formula & space group & case & functional & remark & result \\
\hline
ULu$_{6}$O$_{12}$ & #148 & - & r²SCAN+rVV10 & - & density 9.80 g/cm³; energy above competing phases -10 meV/atom; cohesive energy 7.42 eV/atom \\
MgTl$_{2}$Te$_{2}$ & #72 & - & r²SCAN+rVV10 & - & density 6.65 g/cm³; energy above competing phases 49 meV/atom; cohesive energy 2.87 eV/atom \\
Zn5CN2 & I-4m2 & - & r²SCAN+rVV10 & - & density 5.57 g/cm³; energy above competing phases 38 meV/atom; cohesive energy 3.26 eV/atom; states at Fermi level 0.12 per eV per atom \\
KTlSn2O3 & P213 & - & DFT-r2SCAN & - & density 5.81 g/cm³; cohesive energy 3.87 eV/atom \\
a-Zr$_{21.1}$Ti$_{9.2}$Y$_{3.7}$O$_{66}$ & - & - & r²SCAN+rVV10 & a learned potential made the glass & density 5.142 g/cm³; Young's modulus 138.118 GPa; mean coordination of the cations 6.414; mean bond length 2.117 Å; formation energy -3.603 eV/atom \\
InFr$_{5}$Te$_{4}$ & #23 & - & r²SCAN+rVV10 & - & density 5.09 g/cm³; energy above competing phases 40 meV/atom \\
amorphous (HfO$_2$)$_{0.519}$(ZrO$_2$)$_{0.328}$(Y$_2$O$_3$)$_{0.058}$(SiO$_2$)$_{0.095}$ & - & - & r²SCAN+rVV10 & a learned potential made the glass & density 7.123 g/cm³; Young's modulus 133 GPa; mean coordination of the cations 6.22; mean bond length 2.108 Å; formation energy -3.65 eV/atom \\
MoB5 & Pmma & no spin & DFT-r2SCAN & - & density 5.07 g/cm³; cohesive energy 6.25 eV/atom; states at Fermi level 0.134 per eV per atom \\
Pr$_{2}$Ca & #194 & - & DFT-r2SCAN & - & density 4.57 g/cm³; energy above competing phases 17 meV/atom; states at Fermi level 1.01 per eV per atom \\
GaZnAsS & #31 & - & DFT-r2SCAN & - & density 4.74 g/cm³; energy above competing phases 38 meV/atom; cohesive energy 3.20 eV/atom \\
Sc4O & P2/m & - & DFT-r2SCAN & - & density 3.38 g/cm³; energy above competing phases 30 meV/atom; cohesive energy 5.05 eV/atom; states at Fermi level 0.79 per eV per atom \\
InTi$_{3}$Zr$_{3}$Hf & #156 & 2 + 2 superlattice & DFT-r2SCAN & - & density 7.132 g/cm³; mean distance to the nearest neighbour 2.990 Å; lattice constant a 6.200 Å; lattice constant c 9.940 Å; mean distance from Zr to its 12 nearest neighbours 3.118 Å; mean distance from Ti to its 12 nearest neighbours 3.045 Å \\